Simulation summary

[HSE] monoclinic As1 Ba1 O6 Sb1 Sr1 in Cm: unit cell volume = 281.4 Å³, number of atoms in the cell = 20